Simulation summary

Q: What does SevenNet-l3i5 (machine-learned potential) give for Ba2CrO4 in I4/mmm (same cell size and shape as Ba2MoO4)?
A: The lowest optical phonon at the zone centre (negative if imaginary) is -138.5 cm⁻¹.